Computed values

Within r2SCAN+rVV10, I-42d CdSnP2(110) on P-4m2 AlInAs2(100) [zincblende (110)] (remark: not checked against measurements) is found to have a valence offset (film less substrate) of -0.17 eV and a conduction offset (film less substrate) of -0.47 eV.